crystal	symmetry	system	theory	remark	result	experiment
Sc4Mg3Fe	P4/mmm	-	r²SCAN	-	partial DOS of Sc 3d states at EF per eV and Sc atom 0.91; partial DOS of Fe 3d states at EF per eV and Fe atom 1.19	-
AgCdInCl6	P-31c	-	r2SCAN+rVV10	-	average QTAIM charge of Ag 0.67 e; average QTAIM charge of Cd 1.22 e; average QTAIM charge of In 1.74 e; average QTAIM charge of Cl -0.61 e	-
L12 Fe3Pt	-	-	GGA-PBEsol	-	magnetic moment 2.03 μB/atom	saturation moment per atom 2.24 μB (Cu3Au type, 0 K, ordered state)
NbP2S8	P-4n2	-	r²SCAN	-	per-axis rms displacement of Nb atoms from equilibrium at 0 K 0.039 angstrom; per-axis rms displacement of P atoms from equilibrium at 0 K 0.051 angstrom; per-axis rms displacement of S atoms from equilibrium at 0 K 0.058 angstrom	-
Pa-3 CoS2(100) on Cmc21 Ca3Ti2O7(100)	-	-	r2SCAN+rVV10 with HSE06 band edges	this method failed a lab check: a barrier's change between two metals on one substrate	n-type SBH 2.71 eV; p-type SBH 1.32 eV	-
BaPdAs	I41md	-	r2SCAN+rVV10	-	average volume per atom 25.4 A^3/atom	-
WPd4	I4/m	(001) surface, 3.8 Å film	r2SCAN+SOC	doubtful: it includes the strain energy of another functional's geometry	surface energy per unit area 2.05 J m-2	-
C10H13NO4	P-1	-	r2SCAN+rVV10	-	Vzz(N) -4.82 ×10²¹ V/m²; (Vxx − Vyy)/Vzz at the N site 0.57; magnitude of the N quadrupole coupling constant 2.38 MHz; frequency of the uppermost N NQR line 2.13 MHz	-
ScHfNiPt	F-43m	-	r²SCAN	-	spectral position of the reflectivity minimum 400 nm; R_min at the reflectivity dip 33 %	-
ScPt12Sn3	P4/mmm	-	r²SCAN	-	Fermi-level density of states 0.41 per eV per atom	-
Pb2Np3S8	C2/m	-	r2SCAN+rVV10	-	ΔE to next VB (same spin) 0.07 eV	-
In2IrO6	P42/mnm	-	r²SCAN	-	number of 2p electrons per oxygen atom in filled states 4.8; VBM-referenced center of mass of the occupied O 2p partial DOS -3.16 eV	-
HfNiCuAl	F-43m	-	r²SCAN	-	Hf–Cu nearest-neighbor distance 2.64 angstrom; Hf–Ni nearest-neighbor distance 2.64 angstrom; Ni–Al nearest-neighbor distance 2.64 angstrom	-
NbON	C2/m	-	r²SCAN	-	DOS effective mass md* of the conduction band 3.3 m_e; effective DOS Nc (T = 300 K) 1.5e+20 cm⁻³; energy difference between the first and second conduction bands 0.14 eV; effective mass of holes 1.2 m_e; valence band DOS mass 2.8 m_e; NV (300 K) 1.2e+20 cm⁻³	-
AuBe5-type HfNi5	-	-	r²SCAN	-	optical reflectivity R at 450 nm 52 %; optical reflectivity R at 550 nm 61 %; optical reflectivity R at 633 nm 67 %; optical reflectivity R at 650 nm 67 %	-
CaGaAlS4	P4/nbm	with the lattice vectors of SrGaAlS4	CAM-B3LYP	without LO-TO splitting	highest phonon wavenumber at q = 0 (without LO–TO splitting) 500 cm^-1	-
C14H11NO	P21	-	r2SCAN+rVV10	-	H–O nearest-neighbor distance 1.00 angstrom; C–H nearest-neighbor distance 1.08 angstrom; C–N nearest-neighbor distance 1.27 angstrom; C–O nearest-neighbor distance 1.33 angstrom; shortest C–C distance 1.37 angstrom	-
Sn2GeSi	R-3m	+2.4% biaxial strain in the (11-20) plane	r²SCAN	-	average volume per atom 29.0 A^3/atom	-
Pd2CuPb	Pmmn	-	r²SCAN	-	average volume per atom 16.3 A^3/atom	-
SrPbTi2O6	Amm2	-	r²SCAN	-	formation energy per atom -2.99 eV per atom	-
Sn2Sb2Te5	P-3m1	-	r2SCAN + SOC	The undoped crystal's own electrons and holes change the coefficient by 10 μV/K or more up to 10¹⁹ per cm³ at 300 K, up to 10²⁰ at 600 K and up to 10²⁰ at 900 K, and the second set's often at heavier doping and lower temperature too. Those values hang on the overlap, and on giving electrons and holes the same relaxation time. r2SCAN can close a real gap	undoped Seebeck coefficient α at 300 K (scattering rate ∝ DOS) 65 μV/K; undoped Seebeck coefficient α at 600 K (scattering rate ∝ DOS) 54 μV/K; undoped Seebeck coefficient α at 900 K (scattering rate ∝ DOS) 46 μV/K	-
BaCaZnP2	Cmc21	at 600 K	r2SCAN+rVV10	-	κ_lat (a axis) 1.9 W/(m·K); lattice thermal conductivity along the b axis 1.1 W/(m·K); c-axis phonon thermal conductivity kph 1.3 W/(m·K)	-
MgPdIn	I4mm	-	r²SCAN	-	volume-normalised absorption cross-section of a small spherical particle in water over 400–700 nm 17 μm²/μm³; volume-normalised absorption cross-section of a small spherical particle in water over 700–1350 nm 5.4 μm²/μm³	-
Ti5Pt	C2/m	with the lattice vectors of V5Pt	PET-OMat-S (machine-learned potential)	-	K0 251 GPa	-
amorphous Hf95Si5 oxide	-	-	r2SCAN+rVV10	a learned potential made the glass	harmonic vibrational heat capacity per unit mass at 500 K 0.327 J g⁻¹ K⁻¹; harmonic vibrational heat capacity per unit mass at 600 K 0.339 J g⁻¹ K⁻¹	-
Sc3ZrS4	Pm-3m	-	r²SCAN	-	crystal density 4.15 g/cm^3; E_hull (compound itself excluded from the hull) 92 meV per atom; density of states at the Fermi level 0.56 per eV per atom	-
Sc4Hf3ZrN8	R-3m	-	r²SCAN	-	average volume per atom 11.5 A^3/atom	-
Ba4Mg3In	P4/mmm	-	r²SCAN	-	volume-normalised absorption cross-section of a small spherical particle in water over 400–700 nm 30 μm²/μm³; volume-normalised absorption cross-section of a small spherical particle in water over 700–1350 nm 9.5 μm²/μm³	-
Cmcm HfSi2(021) on Fm-3m PbS(111), fit 2	-	-	r2SCAN+rVV10 with HSE06 band edges	this method failed a lab check: a barrier's change between two metals on one substrate	p-type SBH 0.00529 eV	-
InSb2Te4	-	sheet	HSE06+D3(BJ)	doubtful: it includes the strain energy of another functional's geometry	formation energy per atom -0.06 eV per atom	-
FrKI2	R-3m	-	r2SCAN+rVV10	-	electron eff. mass (ab plane) 0.34 m_e; electron effective mass along c 0.33 m_e	-
SrTmInBr6	P-31c	-	HSE	4f levels left out	calculated band gap Eg 3.92 eV	-